Simulation summary

LiCuGa₂Se₃S in P1, #1 was studied in r2SCAN+rVV10, where its cell volume equals 170.0 Å³ and its number of atoms in the cell equals 8.

Within DFT-PBEsol, NaSbTe₂ in Fdd2, #43 is found to have a cell volume (32 atoms) of 982.5 Å³.

Within B3LYP, Ba3NiTa2O9 in P-3m1 is found to have a cell volume (15 atoms) of 209.7 Å³ and a volume per atom of 13.98 Å³.

LaInSiS₄ in P2₁, #4 was studied in DFT-r2SCAN, where its cell volume equals 373.5 Å³ and its number of atoms in the cell equals 14.

Within DFT-r2SCAN, Ta₁₄Ni₃₅Pd₆Cu in Pm, #6 is found to have a cell volume (Z = 1) of 702.8 Å³ and a volume per atom of 12.55 Å³.

Cd₂SSe in P-4m2, #115 was studied in Stillinger-Weber (force field), where its cell volume equals 104.9 Å³ and its number of formula units Z equals 1.

Within DFT-HSE06, Bi₁₂ZnGa₁₁O₄₈ in Cmmm, #65 is found to have a cell volume of 1682 Å³ and a number of atoms in the cell of 144.

CdI2-type tin(IV) selenide was studied in r2SCAN+rVV10, where its cell volume (3 atoms) equals 79.02 Å³.

Within rev-vdW-DF2, 1T-titanium ditelluride is found to have a cell volume of 79.43 Å³ and a number of atoms in the cell of 3.

Within DFT (LDA), TaVN₂ in P3m1, #156 is found to have a cell volume (Z = 1) of 45.54 Å³.

L12 PdCu₃ was studied in DFT-HSE06, where its cell volume equals 51.16 Å³, its number of atoms in the cell equals 4 and its volume per atom equals 12.79 Å³.

YBC in C2/m, #12 was studied in DFT-r2SCAN, where its cell volume equals 170.0 Å³ and its number of formula units Z equals 4.

Within DFT-PBE, FePt₂Ni in P4/mmm, #123 is found to have a cell volume of 55.01 Å³, a number of formula units Z of 1 and a volume per atom of 13.75 Å³.

Within SevenNet-l3i5 (machine-learned potential), Mo₂Ti₃Mn in R-3m, #166 is found to have a cell volume (hexagonal axes, Z = 3) of 277.3 Å³.

Mo₂MnB₂ in P4/mbm, #127 was studied in r2SCAN+rVV10, where its cell volume equals 106.0 Å³ and its number of atoms in the cell equals 10.

Within DFT-HSE06, LaCrCl₂F₄ in I4/mmm, #139 is found to have a cell volume (16 atoms) of 367.2 Å³.